Computed values

Crystal & Space group & Case & Theory & Result & experimental value \\
\hline
KI & Fm-3m & - & PBEsol & mean linear expansion coefficient α at 300 K 41.49 ppm/°C; heat-capacity-weighted average of the mode Grüneisen parameters at 300 K 1.604; C$_p$(300 K) 52.22 J/(mol K); S at 298.15 K 106.84 J/(mol K) & linear thermal expansion coefficient = 40 10⁻⁶/K (NaCl structure, 283 K, dilatometer), Grüneisen parameter = 1.58 (expansion), heat capacity = 52.93 J/(mol K) (298 K), standard entropy = 106.3 J/(mol K) (cubic, 298 K) \\
La3B2N3 & P2/m & - & PBEsol, harmonic & top-to-bottom frequency ratio of the lowest-lying gap in the PBEsol phonon spectrum (1 when there is no gap) 1.24; ZPE (PBEsol) 73.8 meV atom⁻¹; PBEsol vibrational entropy S$_{vib}$ at 298 K 180.8 J/(mol K) & - \\
Cd$_4$CoI$_{10}$ & I$\bar{4}$ & - & PET-OMat, quasi-harmonic to first order, at constant pressure, on a structure that the potential relaxed and DFT didn't & C$_p$ at 300 K (MLIP) 370 J/(mol K) & - \\
CsCl-type IrGa & - & - & PET-OMAD-S (machine-learned potential) & mean linear expansion coefficient α at 300 K 10.50 ppm/°C; heat-capacity-weighted average of the mode Grüneisen parameters at 300 K 2.418; C$_p$(300 K) 48.70 J/(mol K); S at 298.15 K 72.00 J/(mol K) & - \\
rock-salt ZrN & Fm-3m & - & PET-OMAD-S (machine-learned potential) & mean linear expansion coefficient α at 300 K 6.817 ppm/°C; heat-capacity-weighted average of the mode Grüneisen parameters at 300 K 1.773; C$_p$(300 K) 39.70 J/(mol K); S at 298.15 K 38.60 J/(mol K) & linear thermal expansion coefficient = 7.24 10⁻⁶/K (293 to 1373 K, porosity 4.4%), heat capacity = 42 J/(mol K) (cubic), standard entropy = 38.874 J/(mol K) (298 K) \\
RuRhSb$_2$ & P2$_1$/c & element: Sb & r2SCAN, harmonic & upper bound over lower bound of the lowest forbidden phonon frequency range (DFT-r2SCAN, 1 if there is none) 1; zero-point vibrational energy (ZPVE) from the r2SCAN meta-GGA 29.4 meV atom⁻¹; r²SCAN-calculated S$_{vib}$ at 298 K 135.6 J/(mol K); antimony phonon band centre ω$_{av}$ (r2SCAN) 154 cm⁻¹; ⟨F⟩_Sb (r²SCAN) 189 N/m; single-axis r.m.s. atomic displacement √⟨u²⟩ of Sb at T = 0 K (r2SCAN meta-GGA) 0.0322 angstrom & - \\
TlAl2TeBr5 & Pm & - & a learned potential, harmonic, on a structure that the potential relaxed and DFT didn't & upper-to-lower edge frequency ratio of the lowest phonon band gap (machine-learning potential, 1 if no gap) 1.41; zero-point energy from a machine-learned potential 26.4 meV atom⁻¹; vibrational entropy at 298 K by a learned potential 412.2 J/(mol K) & - \\
Heusler SmAg2In & - & - & PBEsol, harmonic & PBEsol vibrational entropy S$_{vib}$ at 298 K 188.0 J/(mol K); lowest cell-doubling zone-boundary phonon frequency from PBEsol (imaginary frequencies given as negative) 20 cm⁻¹; GGA-PBEsol frequency of the top Gamma-point phonon excluding the LO shift 138 cm⁻¹; average phonon frequency (PBEsol) 94 cm⁻¹; ZPE (PBEsol) 17.6 meV atom⁻¹; top-to-bottom frequency ratio of the lowest-lying gap in the PBEsol phonon spectrum (1 when there is no gap) 1 & - \\
InAl2P2Sb & I-4m2 & - & PET-OMAD-S (machine-learned potential) & lowest Γ-point phonon frequency excluding acoustic modes (imaginary reported as negative) 68.29 cm⁻¹; mean linear expansion coefficient α at 300 K 4.850 ppm/°C; heat-capacity-weighted average of the mode Grüneisen parameters at 300 K 0.634; C$_p$(300 K) 133.26 J/(mol K); S at 298.15 K 175.50 J/(mol K) & - \\
NbMo$_3$ & Fm$\bar{3}$m & - & PBEsol & mean linear expansion coefficient α at 300 K 4.969 ppm/°C; heat-capacity-weighted average of the mode Grüneisen parameters at 300 K 1.558; C$_p$(300 K) 94.32 J/(mol K); S at 298.15 K 112.28 J/(mol K) & - \\
AuAlGa & F$\bar{4}$3m & - & PBEsol & mean linear expansion coefficient α at 300 K 11.95 ppm/°C; heat-capacity-weighted average of the mode Grüneisen parameters at 300 K 1.774; C$_p$(300 K) 72.45 J/(mol K); S at 298.15 K 106.26 J/(mol K) & - \\
Sr$_3$CaF$_8$ & Pm$\bar{3}$m & - & PBEsol & mean linear expansion coefficient α at 300 K 18.62 ppm/°C; heat-capacity-weighted average of the mode Grüneisen parameters at 300 K 1.752; C$_p$(300 K) 277.9 J/(mol K); S at 298.15 K 317.0 J/(mol K) & - \\